Calculated properties

| Formula | Space group | Functional | Result |
|---|---|---|---|
| La3Ni2In4 | C2/m | r²SCAN | conventional cell volume 453.4 Å³; number of atoms in the cell 18; volume per atom 25.19 Å³ |
| bcc W | - | PW91 | conventional cell volume 32.27 Å³; number of atoms in the cell 2 |